DFT results

amorphous Sn67Zn17In16 oxide by r²SCAN (remark: a learned potential made the glass) → static dielectric constant ε_0 14.308
amorphous Zr67Hf33 oxynitride with 38% N by r²SCAN (remark: a learned potential made the glass) → static dielectric constant ε_0 25.626
amorphous aluminum potassium yttrium oxide (K/(Al+K+Y) = 0.26, Y/(Al+K+Y) = 0.18) by r²SCAN (remark: a learned potential made the glass) → static dielectric constant ε_0 9.103